First-principles data

With r2SCAN, we obtain for FeAlN2 (iron aluminum nitride) (P-4m2) an atomic volume of 10.8 Å^3/atom. Calculations on NaAgRuCl6 (sodium silver ruthenium chloride) (P312) with r2SCAN yield an atomic volume of 24.2 Å^3/atom.